derived from diffusion Monte Carlo on cohesion (with LDA's fixed nodes) and from the RPA on formation and cohesion (on r2SCAN's orbitals) run on orthorhombic LiB2C5N (space group Imm2) finished: RPA underestimation of the cohesive energy = 0.43 eV per atom
derived from diffusion Monte Carlo on cohesion (with LDA's fixed nodes) and from the RPA on formation and cohesion (on r2SCAN's orbitals) run on triclinic Ba2Te3 (space group P-1) finished: RPA underestimation of the cohesive energy = 0.17 eV per atom